Calculated properties

Calculations on BiSbO₃ (space group C2/c) with HSE06 yield a computed E_gap of 3.07 eV.
With HSE06, we obtain for the platinum iridium oxide Pt₃IrO₈ (space group P6₃mc) a computed E_gap of 1.49 eV.
With r2SCAN+rVV10, we obtain for C₁₄H₁₂N₂O₄Pb (space group P1̄) a computed E_gap of 2.76 eV.
Calculations on orthorhombic perovskite bismuth indate (space group Pna2₁) with HSE06 yield a computed E_gap of 4.18 eV.
With r2SCAN+rVV10, we obtain for intermetallic Ca₂NiCu (space group R3m) a computed E_gap of 0.00 eV.
Calculations on Sr2SnSe3 (space group C2/c) with HSE06 yield a computed E_gap of 2.16 eV.
With HSE06, we obtain for Y2Sc4C3S3 (space group C2/c) a computed E_gap of 0.53 eV.
With GW (G₀W₀@r2SCAN), we obtain for ScAl₂SiSe₄ (space group P3̄m1) (start: r²SCAN) a computed E_gap of 2.18 eV.
Calculations on BaSrCeBiO₆ (space group P1̄) with r2SCAN yield a computed E_gap of 0.66 eV.
With HSE06, we obtain for HfTiSi2S8 (space group I-4m2) a computed E_gap of 1.84 eV.
With HSE06, we obtain for the thallium copper cobalt oxide Tl₂CuCoO₄ (space group Fddd) a computed E_gap of 1.61 eV.
With HSE06, we obtain for SbO₂(OH) (space group P1̄) a computed E_gap of 3.65 eV.